At the DFT-r2SCAN level, SrTaSbO6 (space group P-31c) shows an electrons per atom (filled shells, Ta 5d) of 2.3, a band centre from the valence band top (filled shells, Ta 5d) of -3.10 eV, an electrons per atom (filled shells, Sb 5s) of 0.7, a band centre from the valence band top (filled shells, Sb 5s) of -7.09 eV, an electrons per atom (filled shells, Sb 5p) of 1.0 and a band centre from the valence band top (filled shells, Sb 5p) of -4.06 eV.

According to DFT-r2SCAN, Ba12Ag6Zn (space group Im-3) has a net magnetic moment of 0.12 μB/atom.

At the DFT-HSE06 level, Heusler SnCo<sub>2</sub>Fe (space group Fm-3m) shows an elastic constant C44 of 106.1 GPa, a largest spin moment on one atom of 3.361 μB, a Poisson's ratio (Hill average) of 0.268, a longitudinal speed of sound in a polycrystal of 5.443 km/s, a transverse speed of sound in a polycrystal of 3.063 km/s and an elastic Debye temperature of 427.2 K.

According to r2SCAN+U, CuUCl5 (space group C2/c) has an energy above hull of 30 meV/atom and a density of 3.76 g/cm³.

According to r2SCAN with HSE06 band edges, BeCu on 3C-SiC(110) (remark: this method failed its lab check) has an electron barrier of 0.55 eV and a hole barrier of 1.67 eV.

At the r2SCAN with spin–orbit coupling level, p-type carriers in BiY<sub>3</sub>O<sub>6</sub> (space group R-3) shows a Seebeck coefficient at 900 K (doping 1e+18 per cm³) of 746 μV/K, a Seebeck coefficient at 900 K (doping 1e+19 per cm³) of 547 μV/K, a Seebeck coefficient at 900 K (doping 1e+20 per cm³) of 348 μV/K and a Seebeck coefficient at 900 K (doping 1e+21 per cm³) of 140 μV/K.

At the r2SCAN+U+rVV10 level, SrFeCl4 (space group I4122) shows an energy above hull of 78 meV/atom and a density of 2.72 g/cm³.

According to r2SCAN+rVV10, Bi<sub>2</sub>Mg (space group Cmcm) has an exfoliation energy of 32.2 meV/Å², an exfoliation energy of 158 meV/atom, a layer states at Fermi level of 0.40 per eV per atom, a layer work function of 3.55 eV and a layer thickness between outermost nuclei of 2.98 Å.

According to r2SCAN+U, Ga<sub>3</sub>MnO<sub>6</sub> (space group P-1) has a density of 5.58 g/cm³ and an energy above competing phases of 15 meV/atom.

According to DFT-PBEsol, ZnMgNa<sub>2</sub>B<sub>2</sub>N<sub>4</sub> (space group C222) has a static dielectric constant of 8.3.

At the DFT-r2SCAN level, GaWRh<sub>2</sub> (space group P4/mmm) shows a formation energy of -0.45 eV/atom.

At the DFT-HSE06 level, MoSrF<sub>6</sub> (space group P-1) shows a calculated least direct gap of 2.40 eV.